Simulation summary

[PBEsol] tetragonal Pb2Si3C4Ge [I-4m2]: unit-cell volume (20 atoms) = 300.7 Å³